Computed values

1. Ca2FeMoO6 (space group P21/c): r2SCAN+U bulk modulus of elasticity 148 GPa
2. La1 S8 Ti4 (space group R$\bar{3}$m, #166): r2SCAN bulk modulus of elasticity 58.6 GPa
3. Cu4 Pd1 Pt5 (space group P4/mmm, #123): r2SCAN bulk modulus of elasticity 215 GPa
4. CuNb2S4 (space group P3m1): r2SCAN+rVV10 bulk modulus of elasticity 63.8 GPa